crystal, symmetry, system, theory, depth ΔE of the deepest defect level from the closer of E_c and E_v [eV]
cubic cadmium monosulfide, F-43m, cobalt at an interstitial site, "r2SCAN, against HSE06's band edges", 0.53
SnWO4 (tin(II) tungstate), Pnna, silver at an interstitial site, "r2SCAN, against HSE06's band edges", 0.46